(11-20) Y3ScC2Se2 surface (P3m1), thickness t = 5.5 Å by DFT-PBEsol -> E_surf 1.56 J m-2
In2S2Se (Immm), on the lattice of Sc2S2Se by revM06 -> calculated smallest direct gap 3.292 eV
Cd2Sn2Sb3As (C2) by HSE06 + spin-orbit coupling -> largest principal value of the undoped σ/τ tensor at 300 K 0.26 ×10¹⁸ per Ω m s, largest principal value of the undoped σ/τ tensor at 600 K 0.91 ×10¹⁸ per Ω m s, largest principal value of the undoped σ/τ tensor at 900 K 1.8 ×10¹⁸ per Ω m s, undoped σ/τ along the second-best conducting axis at 300 K 0.18 ×10¹⁸ per Ω m s, undoped σ/τ along the second-best conducting axis at 600 K 0.66 ×10¹⁸ per Ω m s, undoped σ/τ along the second-best conducting axis at 900 K 1.4 ×10¹⁸ per Ω m s
C15 CaAl2 (Fd-3m), (111) surface, ending in half a plane of Al over Ca by DFT-r2SCAN -> scalar surface stress ½ Tr f (positive if tensile) 1.2 N/m
HgIn4As4Se (R3m) by DFT-HSE06 (remark: doubtful: the gap is so narrow that the bands may be inverted) -> electron effective mass m* 0.02 m0
AgB12H12 (P-1) by r2SCAN+rVV10 -> electron effective mass along a direction 5° from [100] 1.1 m0, effective electron mass at 5° to the b* axis 2.9 m0
ZrCrP (Pnma) by DFT-r2SCAN -> volume scaling exponent of the magnetic moment 1.47, inverse volume compressibility 147 GPa
(10-11) Ba3GdInS6 surface (R-3c), top layer half a layer of In, then S by r2SCAN+rVV10 -> E_surf 0.95 J m-2
Ti2ReB2 (P4/mbm) by r2SCAN + spin-orbit coupling (remark: The undoped crystal's own electrons and holes change the coefficient by 10 μV/K or more up to 10²¹ per cm³ at 300 K, up to 10²¹ at 600 K and up to 10²¹ at 900 K, and the second set's often at heavier doping and lower temperature too. Those values hang on the overlap, and on giving electrons and holes the same relaxation time. r2SCAN can close a real gap. HSE06 gives these bands no gap) -> undoped Seebeck coefficient at 300 K 3 μV K⁻¹, undoped Seebeck coefficient at 600 K 6 μV K⁻¹, undoped Seebeck coefficient at 900 K 11 μV K⁻¹
CsAuTe (Pmma) by r2SCAN+rVV10 -> b-axis hole mass mh,b 0.59 m0, effective hole mass parallel to a 0.84 m0, effective hole mass along the crystallographic c axis 0.94 m0
Na3Ca2PaSe6 (C2/m) by r2SCAN+rVV10 -> average atomic basin volume of sodium from Bader analysis 9.6 Å³, average atomic basin volume of calcium from Bader analysis 13.7 Å³, average atomic basin volume of protactinium from Bader analysis 19.8 Å³, average atomic basin volume of selenium from Bader analysis 38.6 Å³
alpha-boron suboxide by r2SCANh -> formation energy from the elements -0.76 eV per atom